First-principles data

r2SCAN with HSE06 band edges gives interstitial H in ordered Ga0.25Al0.75N in Pm, #6 (growth conditions most conducive to defect formation) a formation energy with Fermi level in mid gap of 2.33 eV.

DFT (r2SCAN) gives ordered Ba0.5Sr0.5Mg in Cm, #8 a volume of 39.0 Å³ per atom.

r2SCAN+rVV10 predicts that PtSnS4 in P2/m, #10 (temp. 600 K) has a lattice thermal conductivity (a) of 17 W/(m K), a lattice thermal conductivity (b) of 19 W/(m K) and a lattice thermal conductivity (c) of 1.1 W/(m K).

DFT (r2SCAN) gives YNiP in P6_3/mmc, #194 an absorption of a small sphere in water (400 to 700 nm) of 21 μm²/μm³ and an absorption of a small sphere in water (700 to 1350 nm) of 7.4 μm²/μm³.

rVV10 gives ZrOHI in R-3m, #166 an elastic constant C13 of 15.95 GPa, an elastic constant C33 of 63.47 GPa, an elastic constant C44 of 9.49 GPa and a Poisson's ratio (Hill average) of 0.291.

r2SCAN+rVV10 predicts that RbKSiS3 in C2/m has an electron effective mass of 0.92 electron masses.

r2SCAN with spin–orbit coupling predicts that holes in ZnInPS in R3m has a highest power factor over relaxation time (300 K) of 9.7 ×10¹⁰ W/(m K² s), a highest power factor over relaxation time (600 K) of 27 ×10¹⁰ W/(m K² s) and a highest power factor over relaxation time (900 K) of 44 ×10¹⁰ W/(m K² s).

DFT (r2SCAN) predicts that Zr2RhGa3 in Cm has a unscreened plasma energy of free electrons of 3.25 eV, a least unscreened plasma energy over polarisations of 2.87 eV, a lowest plasmon of 16.32 eV, a sunlight absorbed by an opaque piece of 45 %, a daylight through a 10 nm film of 25 % and a width of hyperbolic range of 0.00 eV.

DFT (r2SCAN) predicts that Rb6Au4F in P4/mnc has a volume of 35.5 Å³ per atom.

r2SCAN+rVV10 gives Ni6GaAs5 in Pmmn, #59 a volume of 13.8 Å³ per atom.

r2SCAN+rVV10 gives F-43m ScPtSb(110) grown on F-43m SiC(110) a work of separation of 2.31 J/m², a shortest distance across of 2.20 Å and an interface dipole of -0.986 eV.

DFT (r2SCAN) gives Ta2Fe3Ga in P6_3/mmc, #194 a formation energy of -0.21 eV per atom.

r2SCAN+U gives BaCo3(P2O7)2 in P2_1/c, #14 a bulk modulus of 92 GPa.

r2SCAN+rVV10 gives BaMg5Sb4 in P-3m1, #164 a rms displacement along one axis at 298 K (Ba) of 0.106 Å, a rms displacement along one axis at 298 K (Mg) of 0.129 Å and a rms displacement along one axis at 298 K (Sb) of 0.107 Å.

r2SCAN with spin–orbit coupling predicts that InSbS3 in Pnma, #62 has a undoped Seebeck coefficient (a, 900 K) of -526 μV/K and a undoped Seebeck coefficient (b, 900 K) of -719 μV/K.

DFT (PBEsol) predicts that TiVRe2 in Fm-3m has a bulk modulus of 278 GPa.

HSE06 with spin–orbit coupling predicts that holes in the valence band of MgAl4O7 in C2/c, #15 has a highest power factor over relaxation time (300 K) of 6.0 ×10¹⁰ W/(m K² s), a highest power factor over relaxation time (600 K) of 11 ×10¹⁰ W/(m K² s) and a highest power factor over relaxation time (900 K) of 13 ×10¹⁰ W/(m K² s).

r2SCAN with HSE06 band edges gives a substitutional Li impurity at the Zn site in ZnGa2O4 (zinc gallate) in Imma, #74 (growth conditions most conducive to defect formation) (remark: further charges may be stable) a formation energy with Fermi level at valence band top (charge 0) of 1.96 eV and a formation energy with Fermi level at valence band top (charge -1) of 2.75 eV.

hybrid DFT (HSE06) gives YbAl2S4 (ytterbium thioaluminate) in Cccm, #66 a calculated least direct gap of 3.27 eV, a calculated band gap with spin-orbit coupling of 2.65 eV and a calculated least direct gap with spin-orbit coupling of 2.67 eV.

DFT (r2SCAN) predicts that LaCu4Ge2 in Cmmm, #65 has a field gradient Vzz (La) of -1.60 ×10²¹ V/m², a field gradient's asymmetry (La) of 0.87, a quadrupole coupling size (La) of 7.96 MHz, a highest NQR line (La) of 1.57 MHz, a field gradient Vzz (Ge) of 10.3 ×10²¹ V/m² and a field gradient's asymmetry (Ge) of 0.03.

r2SCAN+rVV10 predicts that Nb3Te2 in I4/mmm has a states at Fermi level with spin-orbit coupling of 0.51 per eV per atom.

DFT (r2SCAN) predicts that Os2Al3 in I4/mmm, #139 has an elastic constant (C11) of 381 GPa, an elastic constant (C12) of 146 GPa, an elastic constant (C13) of 140 GPa, an elastic constant (C33) of 364 GPa, an elastic constant (C44) of 134 GPa and an elastic constant (C66) of 156 GPa.

DFT (r2SCAN) gives Nb2Ga3 in P-1, #2 a formation energy of -0.29 eV per atom.

DFT (r2SCAN) predicts that β-NiZn in Pm-3m has a Curie temperature of 65 K, a mean field temperature of 74 K, a Curie Weiss temperature of 74 K and a magnon bandwidth of 300 meV.

DFT (r2SCAN) predicts that Sc2MgGa9 in P4/mmm has a field gradient Vzz (Mg) of 0.28 ×10²¹ V/m², a field gradient's asymmetry (Mg) of 0.00, a quadrupole coupling size (Mg) of 1.36 MHz and a highest NQR line (Mg) of 0.407 MHz.

DFT (r2SCAN) gives K2MgV2O7 in P4_2/mnm, #136 a mean phonon frequency (K) of 116 cm-1, a mean phonon frequency (Mg) of 335 cm-1, a mean phonon frequency (V) of 415 cm-1 and a mean phonon frequency (O) of 428 cm-1.

DFT (r2SCAN) predicts that Ca3RhSn3 in C2/m, #12 has a volume of 26.8 Å³ per atom.

r2SCAN with HSE06 band edges predicts that F on O's site in Ba2CaPd3O6 in Fmmm (site 32p at 0.19 0.12 0.4) (remark: further charges may be stable) has a transition level above valence band (+1/0) of 1.38 eV, a transition level below conduction band (+1/0) of 1.68 eV, a transition level above valence band (0/-1) of 1.74 eV and a transition level below conduction band (0/-1) of 1.33 eV.

hybrid DFT (HSE06) gives MgSc3O in Pm-3m, #221 a lowest optical phonon at the zone centre (negative if imaginary) of 214.8 cm⁻¹.

r2SCAN+rVV10 predicts that PbSn3Te4 in Cmmm, #65 (remark: In frozen waves, with the same functional and other k-points, the mode nearest to the one at 48i cm⁻¹ lies at 33i, so that frequency is doubtful; In frozen waves, with the same functional and other k-points, the mode nearest to the one at 47i cm⁻¹ lies at 33i, so that frequency is doubtful) has a bulk modulus of 46 GPa.

PBE0 gives MgHgCd2Te4 in R3m, #160 (constrained to the MgHgZn2Te4 lattice) a calculated band gap of 2.05 eV.

DFT (r2SCAN) predicts that TiSn2O4 in P4_2/mbc, #135 has an electronic permittivity of 6.49, an ionic permittivity of 94.5, a refractive index of 2.55, a birefringence of 0.052, a reflectance below the gap of 0.190 and an electronic polarisability of 16.6 Å³ per formula unit.